First-principles data

## Sr2VO3 [P-3m1]
r²SCAN+D3(BJ) results
remark: not the ground state
largest spin moment on one atom: 2.422 μB